Simulation summary

| crystal | functional | grain boundary segregation free energy [eV] | minimum segregation energy [eV] | solute misfit volume [Å3] |
|---|---|---|---|---|
| Ag host with Os solute at T = 450 K | DFT-r2SCAN | -0.042 | -0.073 | -4.208 |